1. YIrO$_{5}$ [C2/c, #15]: DFT-HSE06 calculated lowest direct bandgap 0.79 eV, bandgap calculated with spin–orbit coupling (SOC) 0.77 eV, calculated minimum direct band gap with spin-orbit coupling 0.95 eV
2. SnMo$_{2}$O$_{8}$ [C2/m, #12]: DFT-HSE06 calculated lowest direct bandgap 4.09 eV
3. tetraarsenic triselenide [Pnma, #62]: DFT-r2SCAN calculated lowest direct bandgap 1.80 eV
4. YScTe$_{2}$Se$_{2}$ [P2$_{1}$, #4]: DFT-HSE06 calculated lowest direct bandgap 1.15 eV
5. Ag$_{5}$BiS$_{4}$ [Immm, #71]: DFT-HSE06 calculated lowest direct bandgap 1.40 eV, bandgap calculated with spin–orbit coupling (SOC) 0.67 eV, calculated minimum direct band gap with spin-orbit coupling 1.11 eV
6. terbium iron borate [P3$_{1}$21, #152]: DFT-HSE06 (remark: 4f levels left out) calculated lowest direct bandgap 3.77 eV
7. GdYCu$_{2}$O$_{2}$Se$_{2}$ [P4mm, #99]: DFT-HSE06 calculated lowest direct bandgap 2.44 eV
8. Ba6Gd2W3O18 [R-3]: DFT-HSE06 calculated lowest direct bandgap 4.16 eV